Calculated properties

We ran r²SCAN on AgBi2CuO2Se2 [P-4m2, no. 115] and found that its unit cell volume is 146.0 Å³ and its number of formula units Z is 1.
When KTiPBr2 [P-6m2, no. 187] is calculated with SevenNet-l3i5 (machine-learned potential), the unit cell volume is 146.5 Å³ and the number of atoms in the cell is 5.
When LaS2 [C2/m] is calculated with r²SCAN, the unit cell volume (Z = 4) is 313.1 Å³ and the volume per atom is 26.09 Å³.
We ran r2SCAN+rVV10 on Al2GeSe [P-4m2, no. 115] and found that its unit cell volume (4 atoms) is 94.16 Å³ and its volume per atom is 23.54 Å³.
When TiNbAs [P4/nmm, no. 129] is calculated with PET-OMAD-S (machine-learned potential), the unit cell volume is 98.62 Å³, the number of atoms in the cell is 6 and the volume per atom is 16.44 Å³.
When W2Al [P-3m1, no. 164] is calculated with r²SCAN, the unit cell volume (3 atoms) is 46.38 Å³.
We ran r²SCAN on ThCu2Si2 [I4/mmm] and found that its unit cell volume is 165.3 Å³ and its number of formula units Z is 2.
When NaTlCl2 [Fd-3m, no. 227] is calculated with r2SCAN+rVV10, the unit cell volume is 1708 Å³ and the number of atoms in the cell is 64.
When SrMg2In [F-43m, no. 216] is calculated with rSCAN, the unit cell volume is 433.8 Å³ and the number of atoms in the cell is 16.
We ran r2SCAN+rVV10 on Na3CrO3F3 [R3, no. 146] and found that its unit cell volume (hexagonal axes, 30 atoms) is 362.4 Å³ and its volume per atom is 12.08 Å³.
We ran r2SCAN+rVV10 on Ta2WC3 [I4/mmm, no. 139] and found that its unit cell volume (Z = 2) is 129.7 Å³.
When Ti3Fe2Ag [P4/mmm] is calculated with r²SCAN, the unit cell volume is 85.18 Å³ and the number of formula units Z is 1.